{"compound": "tetragonal BiK₂Sn", "space_group": "P4/mmm", "method": "r2SCAN+rVV10", "width of the transparency window above the lowest plasmon [eV]": 0.00, "width of the hyperbolic energy window [eV]": 2.21, "CIELAB chroma": 1, "CIELAB lightness": 87, "a*": -1, "b* component in CIE L*a*b* color space": 0.00}